First-principles data

formula & space group & system & functional & remark & result \\
\hline
tetragonal Ni$_{5}$SiSe$_{2}$ & I4/mmm & - & DFT-HSE06 & - & size of the largest magnetic moment inside any nickel atomic sphere 0.55 Bohr magnetons \\
K3Zn2F7 & I4/mmm & Zn vacancy & r2SCAN with HSE06 band edges & further charges may be stable & ZPL position for electron capture by a center of charge -1 4.35 eV; d$_{FC}$ (electron capture, initial charge state -1) 1.43 eV; mean phonon energy ħω for electron capture at q = -1 60 meV; lower bound on the electron–phonon coupling strength (Huang–Rhys S) for electron capture at defect charge -1 23.7; classical energy barrier to non-radiative electron capture by the defect in charge state -1 1.48 eV; emission peak energy for radiative electron capture in charge state -1 2.91 eV \\
triclinic Lu$_{3}$CuO$_{6}$ & P$\bar{1}$ & - & DFT-r2SCAN & - & total magnetic moment per atom 0.0 μ_B/atom \\
orthorhombic Sr$_{2}$BiAlSe$_{5}$ & Cmc2$_{1}$ & - & r2SCAN+rVV10 & - & E above hull 3 meV atom⁻¹; cohesive energy (E$_{coh}$) 4.12 eV/atom; D$_{calc}$ 5.45 g/cm^3; energy of formation including the spin-orbit interaction -1.455 eV/atom \\
orthorhombic MnPt$_{3}$O$_{6}$ & Cmmm & at 600 K & r2SCAN+U & - & 50% quantile of the κ$_{L}$-weighted phonon frequency distribution 67 cm-1; 90% quantile of the κ$_{L}$-weighted phonon frequency distribution 191 cm-1 \\
tetragonal Sr$_{2}$Ag$_{3}$In$_{4}$Sn & P$\bar{4}$m2 & - & v2-sregTM & - & average DOS within approximately ±0.4 eV of the Fermi level 0.416 states/eV per atom \\
A15 Mo$_{3}$Ge & - & - & DFT (LDA) & - & average DOS within approximately ±0.4 eV of the Fermi level 0.507 states/eV per atom \\
YNi3P2 & C2/m & - & DFT-r2SCAN & - & L* value 74; CIELAB a* 0.00; CIE 1976 b* coordinate 6; C* value in CIELAB color space 6 \\
InGaS2 & C2/c & (100) surface, 11.7 Å film & DFT-r2SCAN & - & E$_{vac}$ − E$_{CBM}$ 5.1 eV \\
cation-ordered rock-salt trilithium niobate & - & interstitial Li (Li$_{i}$) & r2SCAN with HSE06 band edges & further charges may be stable & trap level E$_{t}$ − E$_{v}$ (+1/0) 4.58 eV; trap depth E$_{c}$ − E$_{t}$ (+1/0) 0.94 eV \\
trigonal CsYPuBr$_{6}$ & P$\bar{3}$1c & - & r2SCAN+rVV10 shifted to the HSE06 gap & - & calculated absorption onset energy minus bandgap 0.02 eV; direct absorption edge (α = 10 μm⁻¹) 1.77 eV; direct optical absorption coefficient α at λ = 589 nm 3.0 per μm; ideal solar cell efficiency for a 0.5 μm thick absorber with direct absorption only 24.7 % \\
monoclinic Eu$_{2}$Cr$_{2}$O$_{7}$ & C2/m & - & r2SCAN+U & - & product of resistivity and electron mean free path along the least favourable axis 99.0 ×10⁻¹⁶ Ω m²; current spin polarization 100 % \\
AlN(10$\bar{1}$0) contacted by YSb(100) & - & - & r2SCAN+rVV10 with HSE06 band edges & this method failed a lab check: a barrier's change between two metals on one substrate & barrier height Φ$_{Bn}$ 2.90 eV; barrier height Φ$_{Bp}$ 2.74 eV \\
monoclinic Rb$_{2}$Nd(NO$_{3}$)$_{5}$·4H$_{2}$O & Cc & - & DFT-r2SCAN & - & electron effective mass along an axis tilted 5 degrees from [10$\bar{1}$] 42 m_e \\
BiSbS3 & Pnma & S vacancy, site 4c at 0.32 0.25 0.21 & r2SCAN+rVV10 with HSE06 band edges & further charges may be stable & trap level E$_{t}$ − E$_{v}$ (+2/0) 1.08 eV; trap depth E$_{c}$ − E$_{t}$ (+2/0) 0.77 eV \\
C6H4Ag2N8 & Pna21 & - & DFT-HSE06 & - & calculated minimum direct band gap 3.02 eV; calculated energy gap including spin-orbit interaction 2.82 eV \\
orthorhombic Mg$_{14}$NiSn & Amm2 & - & DFT-r2SCAN & - & number of electrons in occupied 3d states per Ni atom 9.1; Ni 3d-band center vs. E$_{F}$ (occupied states) -1.29 eV; number of electrons in occupied 5s states per Sn atom 1.8; Sn 5s-band center vs. E$_{F}$ (occupied states) -7.66 eV; number of electrons in occupied 5p states per Sn atom 4.1; Sn 5p-band center vs. E$_{F}$ (occupied states) -3.13 eV \\
orthorhombic V(SO$_{4}$)F$_{3}$ & Pbcn & - & r2SCAN+rVV10 & - & effective mass of electrons 3.80 m_e \\
tetragonal LaMn$_{3}$AlN$_{4}$ & I4$_{1}$/a & - & DFT-HSE06 & - & calculated minimum direct band gap 0.99 eV; D$_{calc}$ 5.71 g/cm^3 \\
cubic V$_{3}$Cu$_{2}$N & P4$_{1}$32 & - & DFT-r2SCAN & - & L* value 82; CIELAB a* 1; CIE 1976 b* coordinate 4; C* value in CIELAB color space 4 \\
CuPt-ordered GaAs$_{0.5}$P$_{0.5}$ & R3m & - & HSE06 with spin–orbit coupling & - & intrinsic thermopower at 900 K with a scattering rate proportional to the density of states -360 μV K⁻¹ \\
orthorhombic C$_{17}$H$_{14}$O$_{3}$ & Cmc2$_{1}$ & - & DFT-HSE06 & - & calculated minimum direct band gap 3.69 eV; calculated energy gap including spin-orbit interaction 3.66 eV \\
tetragonal TaCuZn$_{2}$ & P4mm & - & DFT-r2SCAN & - & N(E$_{F}$) including spin-orbit coupling 0.39 per eV per atom; E$_{coh}$ with spin-orbit coupling 3.63 eV/atom \\
hexagonal Ho$_{3}$CuSiS$_{7}$ & P6$_{3}$ & - & DFT-r2SCAN & - & ε$_{s}$ 15 \\
Y2Sc3Ge4 & Pnma & - & DFT-r2SCAN & - & DOS at E$_{F}$ 0.47 per eV per atom \\
GaP$_{0.0625}$As$_{0.9375}$/Al$_{0.9375}$In$_{0.0625}$P, (001) orientation, at the in-plane lattice constant of GaAs & - & - & HSE06 with spin–orbit coupling & - & conduction band offset of the second layer with respect to the first layer -0.288 eV; valence band offset of the first layer with respect to the second layer 0.853 eV; calculated band gap E$_{g}$ of the first layer 1.35 eV; calculated band gap E$_{g}$ of the second layer 1.92 eV \\
AlN & Fm-3m & Ni on Al's site & DFT-HSE06 & - & trap level E$_{t}$ − E$_{v}$ (−2/−3) 5.91 eV; trap depth E$_{c}$ − E$_{t}$ (−2/−3) 0.15 eV \\
tetragonal YScMg$_{14}$ & P4/mmm & - & DFT-r2SCAN & - & EFG V$_{zz}$ (Y) 0.65 ×10²¹ V/m²; Y quadrupolar asymmetry parameter η$_{Q}$ 0.00; EFG V$_{zz}$ (Sc) -0.19 ×10²¹ V/m²; Sc quadrupolar asymmetry parameter η$_{Q}$ 0.00; abs(C$_{Q}$) for Sc 1.01 MHz; highest Sc NQR frequency 0.216 MHz \\
AsF3 & Cmcm & - & r2SCAN+D3(BJ) & - & frequency of the lowest Γ-point optical mode (negative values denote imaginary frequencies) -295.0 cm-1 \\
cubic Ba$_{3}$CaCu & Pm$\bar{3}$m & - & DFT-r2SCAN & - & plasma frequency 2.38 eV; Fermi velocity v$_{F}$ (rms) 3.83 ×10⁵ m/s; ρ·λ 34.8 ×10⁻¹⁶ Ω m² \\
amorphous Si$_{0.45}$N$_{0.3}$C$_{0.25}$ (mass density 2.381 g cm⁻³) & - & - & r2SCAN+rVV10 & a learned potential made the glass & harmonic heat capacity at 100 K 0.177 kJ/(kg K); harmonic heat capacity at 150 K 0.346 kJ/(kg K); harmonic heat capacity at 200 K 0.504 kJ/(kg K); harmonic heat capacity at 250 K 0.639 kJ/(kg K); harmonic heat capacity at 300 K 0.749 kJ/(kg K); harmonic heat capacity at 400 K 0.907 kJ/(kg K) \\
hexagonal SrPdAg$_{4}$ & P$\bar{6}$m2 & - & DFT-r2SCAN & metallic, and in good metals electrons carry most of the heat & κ$_{e}$ (Wiedemann–Franz, 300 K) 110 W/m·K; bulk-to-shear modulus ratio 2.57; longitudinal sound velocity v$_{L}$ 3.83 km/s; S-wave velocity V$_{S}$ 1.94 km/s; Debye sound velocity v$_{D}$ 2.17 km/s; Debye temp. 235 K; minimum phonon thermal conductivity 0.57 W/m·K \\